Computed values

At the r²SCAN+U level, MnCrAsO6 in P4_2nm, tetragonal shows a 298 K rms displacement ⟨u_c²⟩^(1/2) of manganese atoms of 0.045 Å, a u_rms of Mn perpendicular to c at 298 K of 0.050 Å, a 298 K rms displacement ⟨u_c²⟩^(1/2) of chromium atoms of 0.046 Å, a u_rms of Cr perpendicular to c at 298 K of 0.052 Å, a 298 K rms displacement ⟨u_c²⟩^(1/2) of arsenic atoms of 0.044 Å and a u_rms of As perpendicular to c at 298 K of 0.050 Å. At the r²SCAN+rVV10 with HSE06 band edges level, substitutional Li on the Zn site in ZnTe (zinc telluride) in P6_3mc, hexagonal (2b site (1/3, 2/3, 0.38), under the growth conditions most favorable for the defect) shows a formation energy at the VBM for charge state 0 of 0.87 eV and a formation energy at the VBM for charge state -1 of 0.95 eV. According to r²SCAN + SOC, holes in Cu2HgGeTeSe3 in Cm, monoclinic (remark: The undoped crystal's own electrons and holes change the coefficient by 10 μV/K or more up to 10¹⁹ per cm³ at 300 K, up to 10²⁰ at 600 K and up to 10²⁰ at 900 K, and the second set's often at heavier doping and lower temperature too. Those values, of which some even have their sign reversed, hang on the overlap, and on giving electrons and holes the same relaxation time. r2SCAN can close a real gap. HSE06 gives these bands a gap of 0.38 eV) has a maximum PF/τ at 300 K of 10 ×10¹⁰ W/(m K² s), a maximum PF/τ at 600 K of 34 ×10¹⁰ W/(m K² s) and a maximum PF/τ at 900 K of 56 ×10¹⁰ W/(m K² s). At the DFT-LDA level, Sc2SbSe in R3m, rhombohedral shows a lowest ω_opt(Γ) (< 0 if imaginary) of 128.1 cm⁻¹. According to r²SCAN, HfNiRhCu in Pmmm, orthorhombic has an average volume of hafnium atoms by Bader partitioning of 12.1 Å³, an average volume of nickel atoms by Bader partitioning of 13.2 Å³, an average volume of rhodium atoms by Bader partitioning of 17.3 Å³ and an average volume of copper atoms by Bader partitioning of 12.6 Å³. At the r²SCAN level, Tl2B12H12 in Fm-3 shows an average volume of thallium atoms by Bader partitioning of 31.2 Å³, an average volume of boron atoms by Bader partitioning of 6.6 Å³ and an average volume of hydrogen atoms by Bader partitioning of 10.7 Å³. At the r²SCAN+rVV10 level, a random substitutional alloy of AgGa0.35In0.65Te2 in I-42d, tetragonal shows a mixing enthalpy of 2.7 meV atom⁻¹, a regular-solution coefficient of the mixing energy of 0.047 eV per shared site, a D_calc of 5.95 g cm⁻³ and a departure of the cell volume from Vegard's law (positive if larger) of 0.0 %. Experimentally, CuInGeS4 (tetragonal) has a density of 4.02 g/cm³ (directly measured density). At the r²SCAN level, CuInGeS4 in I-4, tetragonal shows a D_calc of 4.017 g cm⁻³, a mean nearest-neighbor separation of 2.279 Å, a lattice constant a of 5.574 Å, a lattice constant c of 10.09 Å and an average Ge-site bond length (4 nearest neighbors) of 2.233 Å. According to r²SCAN, Nb7Fe6 mu phase has a net magnetic moment μ of 0.00 μB/atom. At the r²SCAN level, KCuSe in P6_3/mmc, hexagonal shows a compression modulus of 40 GPa. According to r²SCAN+U, Li2MnWO6 in R3, rhombohedral has a nearest-neighbour bond length d(Mn–O) of 1.85 Å, a nearest-neighbour bond length d(W–O) of 1.87 Å and a nearest-neighbour bond length d(Li–O) of 1.98 Å. According to HSE, LaCu2B2C in I4/mmm, tetragonal has a calculated Eg of 0.00 eV. According to r²SCAN+rVV10, CsGaHfCl6 in P-31c has a per-atom electron population of the occupied Cl(3p) states of 5.4 and a chlorine 3p band centre (filled states only, valence band top at zero) of -2.45 eV. According to GGA-PBEsol, TaCo2 in Fd-3m (on the lattice of PuCo2) has a mean density of states in a window of roughly ±0.2 eV centred on EF of 1.548 states/eV per atom, a degree of spin polarisation around EF of -30.10 % and a largest local spin magnetic moment μ_spin of 0.510 μB. At the r²SCAN level, Zn3FeCr8S16 in R3m, rhombohedral (T = 600 K) shows a phonon thermal conductivity in the a direction inside one 100 nm grain of 4.0 W/m·K, a lattice thermal conductivity κL of an individual 100 nm crystallite along the b axis of 4.0 W/m·K and a lattice thermal conductivity κL of an individual 100 nm crystallite along the c axis of 4.2 W/m·K. According to MACE-MPA-0 (machine-learned potential), AuAgIn2 in P3m1, trigonal (pressure: 3 GPa) (remark: doubtful: it relaxed to a cell whose proportions differ from the given one's by over 8%) has an average volume per atom of 21.0 A^3/atom. At the HSE06+D3 level, NiO2 (nickel(IV) oxide) in P6_3mc, hexagonal (+1.5% biaxial strain parallel to (0001), zero out-of-plane strain) shows a lowest ω_opt(Γ) (< 0 if imaginary) of 27.08 cm⁻¹. According to r²SCAN, CaAg5In7 in Imm2, orthorhombic has a mean ε2 over 800–2500 nm (interband only, no Drude term) of 72. At the r²SCAN level, GaZrSbO6 in P4_2nm, tetragonal (T = 300 K) shows a third- to second-order force ratio F3/F2 in percent at classical thermal displacements of 14, a percent 4-phonon contribution to τ⁻¹ of heat-carrying phonons of 4 and a percentage contribution of tunneling to thermal conductivity of 6. At the r²SCAN+rVV10 level, Cs2TlTeSe in P21/m shows an imaginary dielectric function ε2 (interband only) at 3 eV of 3.1 and an imaginary dielectric function ε2 (interband only) at 5 eV of 6.5. According to r²SCAN, SrAg(SO4)2 in P-1 (at 300 K) has a κ-weighted median phonon group velocity for transport along the most conductive direction of 1.9 km/s and a median heat-carrier lifetime in the most thermally conductive direction of 2.1 ps. At the PET-OMAD-S (machine-learned potential) level, SrN (strontium mononitride) in C2/m, monoclinic shows an E_f of -0.65 eV atom⁻¹. At the r²SCAN+U+rVV10 level, SnV3Cl8 in R-3m, rhombohedral shows an E_above_hull of 64 meV atom⁻¹, a D_calc of 3.22 g cm⁻³ and a ΔHf (incl. SOC) of -1.435 eV atom⁻¹. At the MACE-MPA-0 (machine-learned potential) level, LiHfPtTl in F-43m, cubic shows a longitudinal acoustic velocity (polycrystalline average) of 4.020 km/s, a transverse wave speed cT in a polycrystalline solid of 2.043 km/s and a Debye temperature from elastic wave velocities of 263.6 K.